r2SCAN+rVV10 predicts that monoclinic cesium lead protactinium sulfide (Cs2Pb2PaS6) [C2/m] has an energy above hull of 78 meV/atom, a cohesive energy of 4.25 eV/atom, a states at Fermi level of 0.48 per eV per atom, an unenhanced Sommerfeld coefficient of 12.5 mJ/(mol K²), a density of 5.13 g/cm³ and a formation energy with spin-orbit coupling of -1.206 eV/atom.
DFT (r2SCAN) predicts that GdOs2CP [Cmcm] has an energy above hull of 152 meV/atom, a cohesive energy of 6.82 eV/atom, a states at Fermi level of 0.32 per eV per atom, an unenhanced Sommerfeld coefficient of 3.75 mJ/(mol K²), a density of 12.92 g/cm³ and a formation energy with spin-orbit coupling of -0.549 eV/atom.
r2SCAN+rVV10 gives rhombohedral silver tin selenide (Ag4Sn3Se8) [R-3m] an energy above hull of 27 meV/atom, a cohesive energy of 3.27 eV/atom, a states at Fermi level of 0.21 per eV per atom, an unenhanced Sommerfeld coefficient of 7.7 mJ/(mol K²), a density of 6.41 g/cm³ and a formation energy with spin-orbit coupling of -0.286 eV/atom.
r2SCAN+rVV10 predicts that monoclinic sodium manganese protactinium telluride (Na2Mn2PaTe6) [C2/m] has an energy above hull of 36 meV/atom, a cohesive energy of 3.65 eV/atom, a states at Fermi level of 0.20 per eV per atom, an unenhanced Sommerfeld coefficient of 5.2 mJ/(mol K²), a density of 5.72 g/cm³ and a formation energy with spin-orbit coupling of -0.828 eV/atom.
DFT (r2SCAN) gives cubic MnCo intermetallic [Pm-3m] an energy above hull of 71 meV/atom, a cohesive energy of 4.10 eV/atom, a states at Fermi level of 0.74 per eV per atom, an unenhanced Sommerfeld coefficient of 3.50 mJ/(mol K²) and a density of 8.24 g/cm³.
DFT (r2SCAN) predicts that cubic Sr3Ni4In4 intermetallic [I-43m] has an energy above hull of 43 meV/atom, a cohesive energy of 3.39 eV/atom, a states at Fermi level of 0.57 per eV per atom, an unenhanced Sommerfeld coefficient of 14.9 mJ/(mol K²) and a density of 6.41 g/cm³.
DFT (r2SCAN) predicts that monoclinic Mg2Au2Al3 intermetallic [C2/m] has an energy above hull of 53 meV/atom, a cohesive energy of 3.40 eV/atom, a states at Fermi level of 0.29 per eV per atom, an unenhanced Sommerfeld coefficient of 4.76 mJ/(mol K²), a density of 6.86 g/cm³ and a formation energy with spin-orbit coupling of -0.424 eV/atom.
DFT (r2SCAN) gives tetragonal BaMg2ZnGa intermetallic [I4mm] an energy above hull of 17 meV/atom, a cohesive energy of 2.22 eV/atom, a states at Fermi level of 0.54 per eV per atom, an unenhanced Sommerfeld coefficient of 6.40 mJ/(mol K²) and a density of 4.12 g/cm³.
DFT (r2SCAN) gives Pd8SbTe2 [C2/m] an energy above hull of 32 meV/atom, a cohesive energy of 3.95 eV/atom, a states at Fermi level of 0.38 per eV per atom, an unenhanced Sommerfeld coefficient of 10.0 mJ/(mol K²), a density of 10.78 g/cm³ and a formation energy with spin-orbit coupling of -0.309 eV/atom.
DFT (r2SCAN) predicts that monoclinic Ni4In3Ga2 intermetallic [C2/m] has an energy above hull of 107 meV/atom, a cohesive energy of 3.69 eV/atom, a states at Fermi level of 0.39 per eV per atom, an unenhanced Sommerfeld coefficient of 8.19 mJ/(mol K²) and a density of 8.43 g/cm³.
DFT (r2SCAN) predicts that monoclinic scandium cobalt phosphide (Sc2CoP) [P2_1/m] has an energy above hull of 98 meV/atom, a cohesive energy of 4.94 eV/atom, a states at Fermi level of 0.33 per eV per atom, an unenhanced Sommerfeld coefficient of 3.16 mJ/(mol K²) and a density of 4.54 g/cm³.
r2SCAN+rVV10 gives monoclinic La4BiSbTe2 [P2/m] an energy above hull of 2 meV/atom, a cohesive energy of 5.07 eV/atom, a states at Fermi level of 0.46 per eV per atom, an unenhanced Sommerfeld coefficient of 8.64 mJ/(mol K²), a density of 6.83 g/cm³ and a formation energy with spin-orbit coupling of -1.653 eV/atom.
DFT (r2SCAN) gives tetragonal ScNiPt2 intermetallic [P4/mmm] an energy above hull of 0.0 meV/atom, a cohesive energy of 5.95 eV/atom, a states at Fermi level of 0.51 per eV per atom, an unenhanced Sommerfeld coefficient of 4.84 mJ/(mol K²), a density of 13.9 g/cm³ and a formation energy with spin-orbit coupling of -0.917 eV/atom.
r2SCAN+rVV10 predicts that orthorhombic indium tin selenide (InSn4Se5) [Immm] has an energy above hull of 64 meV/atom, a cohesive energy of 3.45 eV/atom, a states at Fermi level of 0.17 per eV per atom, an unenhanced Sommerfeld coefficient of 4.0 mJ/(mol K²), a density of 6.18 g/cm³ and a formation energy with spin-orbit coupling of -0.440 eV/atom.
DFT (r2SCAN) predicts that tetragonal strontium platinum phosphide (SrPt2P2) [P4/nmm] has an energy above hull of 139 meV/atom, a cohesive energy of 4.90 eV/atom, a states at Fermi level of 0.66 per eV per atom, an unenhanced Sommerfeld coefficient of 7.75 mJ/(mol K²), a density of 9.93 g/cm³ and a formation energy with spin-orbit coupling of -0.900 eV/atom.
DFT (r2SCAN) predicts that orthorhombic Nb3VMo4 intermetallic [Pmmm] has an energy above hull of 25 meV/atom, a cohesive energy of 5.92 eV/atom, a states at Fermi level of 0.58 per eV per atom, an unenhanced Sommerfeld coefficient of 10.96 mJ/(mol K²) and a density of 9.20 g/cm³.
DFT (r2SCAN) gives MoMnGaC [P-6m2] an energy above hull of 65 meV/atom, a cohesive energy of 4.96 eV/atom, a states at Fermi level of 0.54 per eV per atom, an unenhanced Sommerfeld coefficient of 5.08 mJ/(mol K²) and a density of 7.82 g/cm³.
DFT (r2SCAN) predicts that orthorhombic La3Cu4Ga4 intermetallic [Immm] has an energy above hull of 35 meV/atom, a cohesive energy of 4.00 eV/atom, a states at Fermi level of 0.80 per eV per atom, an unenhanced Sommerfeld coefficient of 20.6 mJ/(mol K²) and a density of 6.92 g/cm³.
DFT (r2SCAN) gives Rh5Ir6Zn [Immm] an energy above hull of 67 meV/atom, a cohesive energy of 5.98 eV/atom, a states at Fermi level of 1.06 per eV per atom, an unenhanced Sommerfeld coefficient of 30.0 mJ/(mol K²), a density of 17.2 g/cm³ and a formation energy with spin-orbit coupling of -0.040 eV/atom.
DFT (r2SCAN) predicts that tetragonal ZrMo3 intermetallic [P4/mmm] has an energy above hull of 103 meV/atom, a cohesive energy of 5.64 eV/atom, a states at Fermi level of 0.72 per eV per atom, an unenhanced Sommerfeld coefficient of 6.76 mJ/(mol K²) and a density of 9.26 g/cm³.
r2SCAN+rVV10 gives monoclinic Ta2Te2Se [C2/m] an energy above hull of 12 meV/atom, a cohesive energy of 5.45 eV/atom, a states at Fermi level of 0.33 per eV per atom, an unenhanced Sommerfeld coefficient of 3.95 mJ/(mol K²), a density of 9.29 g/cm³ and a formation energy with spin-orbit coupling of -0.568 eV/atom.
DFT (r2SCAN) predicts that hexagonal Sc2IrGa3 intermetallic [P6_3/mmc] has an energy above hull of 24 meV/atom, a cohesive energy of 4.78 eV/atom, a states at Fermi level of 0.16 per eV per atom, an unenhanced Sommerfeld coefficient of 2.22 mJ/(mol K²), a density of 8.20 g/cm³ and a formation energy with spin-orbit coupling of -0.829 eV/atom.
DFT (r2SCAN) predicts that Ba3Ca2Au4 [C2/m] has an energy above hull of 74 meV/atom, a cohesive energy of 3.35 eV/atom, a states at Fermi level of 0.81 per eV per atom, an unenhanced Sommerfeld coefficient of 17.19 mJ/(mol K²), a density of 7.19 g/cm³ and a formation energy with spin-orbit coupling of -0.686 eV/atom.
DFT (r2SCAN) gives orthorhombic yttrium cobalt germanide (YCoGe2) [Cmcm] an energy above hull of 2 meV/atom, a cohesive energy of 4.76 eV/atom, a states at Fermi level of 0.43 per eV per atom, an unenhanced Sommerfeld coefficient of 4.04 mJ/(mol K²) and a density of 6.95 g/cm³.